Computed values

CuHgTe2 [I-42d] by the RPA on a second structure type (on r²SCAN's orbitals) => relative energy of the α-NaFeO2-type form by the RPA 58 meV per atom, absolute RPA energy difference from the α-NaFeO2-type form 58 meV per atom